First-principles data

| compound | space group | theory | result |
|---|---|---|---|
| Cu2NiO2 | C2/c | r2SCAN+U | frequency of the highest phonon mode 679 cm⁻¹; frequency of the uppermost LO branch as q → 0 674 cm⁻¹; average phonon wavenumber 297 cm⁻¹; Debye temperature from the mean phonon frequency 570 K; maximum phonon gap 33 cm⁻¹; zero-point vibrational energy 55.2 meV/atom |
| Pd5InP | P4/mmm | r2SCAN meta-GGA | frequency of the highest phonon mode 329 cm⁻¹; average phonon wavenumber 158 cm⁻¹; Debye temperature from the mean phonon frequency 303 K; maximum phonon gap 54 cm⁻¹; zero-point vibrational energy 29.4 meV/atom; isochoric specific heat capacity (298 K) 0.243 J/(g K) |
| BiSe2 | C2/m | r2SCAN+rVV10 | frequency of the highest phonon mode 264 cm⁻¹; average phonon wavenumber 111 cm⁻¹; Debye temperature from the mean phonon frequency 214 K; maximum phonon gap 55 cm⁻¹; zero-point vibrational energy 20.7 meV/atom; isochoric specific heat capacity (298 K) 0.198 J/(g K) |
| Cu2BeSnTe4 | I-4 | r2SCAN+rVV10 | frequency of the highest phonon mode 445 cm⁻¹; frequency of the uppermost LO branch as q → 0 437 cm⁻¹; average phonon wavenumber 158 cm⁻¹; Debye temperature from the mean phonon frequency 304 K; maximum phonon gap 203 cm⁻¹; zero-point vibrational energy 29.4 meV/atom |
| LaCuW2O8 | P-1 | r2SCAN meta-GGA | frequency of the highest phonon mode 953 cm⁻¹; frequency of the uppermost LO branch as q → 0 953 cm⁻¹; average phonon wavenumber 356 cm⁻¹; Debye temperature from the mean phonon frequency 682 K; maximum phonon gap 45 cm⁻¹; zero-point vibrational energy 66.1 meV/atom |
| Ba2Mg2As2O | P6_3/mmc | r2SCAN+rVV10 | frequency of the highest phonon mode 581 cm⁻¹; average phonon wavenumber 192 cm⁻¹; Debye temperature from the mean phonon frequency 369 K; maximum phonon gap 140 cm⁻¹; zero-point vibrational energy 35.8 meV/atom; isochoric specific heat capacity (298 K) 0.326 J/(g K) |